Compound, Space group, Method, Result
SnScAgSe4, Imma, r2SCAN+rVV10, mean phonon frequency 138 cm-1; Debye temperature of the mean phonon frequency 264 K; widest phonon gap 0 cm-1; zero point energy 25.6 meV/atom; isochoric specific heat at 298 K 0.284 J/(g K)
cotunnite-type SnCl2, -, r2SCAN+rVV10, mean phonon frequency (Sn) 76 cm-1; mean phonon frequency (Cl) 143 cm-1
TlHCO2, Pnna, r²SCAN, mean phonon frequency (Tl) 49 cm-1; mean phonon frequency (H) 1579 cm-1; mean phonon frequency (C) 881 cm-1; mean phonon frequency (O) 422 cm-1
WCdSr2O6, P21/c, r²SCAN, mean phonon frequency (Sr) 131 cm-1; mean phonon frequency (Cd) 140 cm-1; mean phonon frequency (W) 190 cm-1; mean phonon frequency (O) 405 cm-1
BiRbF6, R-3, r²SCAN, mean phonon frequency (Rb) 71 cm-1; mean phonon frequency (Bi) 149 cm-1; mean phonon frequency (F) 275 cm-1
Sn2CoBa3O9, P-3m1, r2SCAN+U, mean phonon frequency (Ba) 111 cm-1; mean phonon frequency (Co) 214 cm-1; mean phonon frequency (Sn) 211 cm-1; mean phonon frequency (O) 359 cm-1
Mn2Ge3O8, C2/m, r2SCAN+U, mean phonon frequency (Mn) 193 cm-1; mean phonon frequency (Ge) 284 cm-1; mean phonon frequency (O) 490 cm-1
CaIn2F8, C2/m, r²SCAN, mean phonon frequency (Ca) 229 cm-1; mean phonon frequency (In) 180 cm-1; mean phonon frequency (F) 285 cm-1
C7H2NBr2Cl, P21/m, r2SCAN+rVV10, mean phonon frequency (C) 840 cm-1; mean phonon frequency (H) 1648 cm-1; mean phonon frequency (N) 523 cm-1; mean phonon frequency (Br) 125 cm-1; mean phonon frequency (Cl) 212 cm-1
LaSbO4, P21/c, r²SCAN, mean phonon frequency (La) 126 cm-1; mean phonon frequency (Sb) 240 cm-1; mean phonon frequency (O) 427 cm-1
MgTeO4, P21/c, r²SCAN, mean phonon frequency (Mg) 313 cm-1; mean phonon frequency (Te) 259 cm-1; mean phonon frequency (O) 479 cm-1
Fe2Al3Si, Fd-3m, r²SCAN, mean phonon frequency (Fe) 229 cm-1; mean phonon frequency (Al) 275 cm-1; mean phonon frequency (Si) 312 cm-1
AlFe3C, R-3m, r²SCAN, mean phonon frequency (Fe) 219 cm-1; mean phonon frequency (Al) 243 cm-1; mean phonon frequency (C) 668 cm-1
AgBiF4, P4/mmm, r²SCAN, mean phonon frequency (Ag) 85 cm-1; mean phonon frequency (Bi) 101 cm-1; mean phonon frequency (F) 225 cm-1
Ga3In2As3S3, Pmm2, r2SCAN+rVV10, mean phonon frequency (In) 122 cm-1; mean phonon frequency (Ga) 179 cm-1; mean phonon frequency (As) 189 cm-1; mean phonon frequency (S) 237 cm-1
BaSb, P-62m, r2SCAN+rVV10, mean phonon frequency (Ba) 82 cm-1; mean phonon frequency (Sb) 92 cm-1
IrAgCl6, C2, r2SCAN+rVV10, mean phonon frequency 177 cm-1; Debye temperature of the mean phonon frequency 340 K; widest phonon gap 32 cm-1; zero point energy 33.0 meV/atom; isochoric specific heat at 298 K 0.361 J/(g K)
SrCa4(PO4)3F, P63, r²SCAN, mean phonon frequency (Sr) 152 cm-1; mean phonon frequency (Ca) 210 cm-1; mean phonon frequency (P) 648 cm-1; mean phonon frequency (O) 495 cm-1; mean phonon frequency (F) 235 cm-1
6H-perovskite Ir2TiBa3O9, -, r²SCAN, mean phonon frequency 299 cm-1; Debye temperature of the mean phonon frequency 574 K; widest phonon gap 118 cm-1; zero point energy 55.6 meV/atom; isochoric specific heat at 298 K 0.310 J/(g K)
CeRbS2, R-3m, r2SCAN+rVV10, mean phonon frequency (Rb) 82 cm-1; mean phonon frequency (Ce) 113 cm-1; mean phonon frequency (S) 199 cm-1
Ba2Se3, Cmc21, r2SCAN+rVV10, mean phonon frequency (Ba) 81 cm-1; mean phonon frequency (Se) 113 cm-1
CaN2H14B2, Pbcn, r2SCAN+rVV10, mean phonon frequency (Ca) 173 cm-1; mean phonon frequency (B) 570 cm-1; mean phonon frequency (N) 503 cm-1; mean phonon frequency (H) 1461 cm-1
In3AgAs2S2, P-4m2, r2SCAN+rVV10, mean phonon frequency (Ag) 67 cm-1; mean phonon frequency (In) 121 cm-1; mean phonon frequency (As) 179 cm-1; mean phonon frequency (S) 237 cm-1